Simulation summary

As measured, MgAl2O4 (spinel, Fd-3m) has a density of 3.58 g/cm³ (transparent ceramic). HSE06 predicts that calcium ferrite-type MgAl2O4 (Pnma) has a calculated smallest direct gap of 7.19 eV and a ρ of 3.96 g/cm³.
r2SCAN gives the (001) surface of LuOs2Al10 (Cmcm) a γ_surf of 1.45 J/m^2.
r²SCAN+U shifted to the HSE06 gap gives Mn3Ti3Te2O16 (Cm) a calculated absorption edge offset above Eg of 0.07 eV, a lowest photon energy with direct absorption coefficient α_dir ≥ 10 μm⁻¹ of 3.99 eV, a direct-transition absorption coefficient α(589 nm) of 0.59 per μm and a photovoltaic efficiency limit of a 0.5 μm film from direct optical transitions of 19.4 %.
PBEsol gives Ag4As4Au3Cu (I-42m, no. 121) a formation enthalpy of 0.13 eV per atom.